First-principles data

r²SCAN run on ScNiZnIn (F-43m, No. 216) finished: DOS(EF) = 0.45 per eV per atom
r²SCAN run on 6H-BaRuO3 (P63/mmc, No. 194) finished: DOS(EF) = 0.24 per eV per atom
r²SCAN run on Zr3Ni (P4/mmm, No. 123) finished: DOS(EF) = 0.81 per eV per atom
r²SCAN+rVV10 run on Mg2InBi (P21/m, No. 11) finished: DOS(EF) = 0.28 per eV per atom